Calculated properties

W2Si(101) [Fddd] | PET-MAD, on structures that it relaxed and DFT didn't (remark: on (101), with the saddle 0.49 eV below the gas) | energy barrier for dissociating gaseous H2O on the surface from a machine learning force field (MLFF), with structures optimised by the same model: 0.00 eV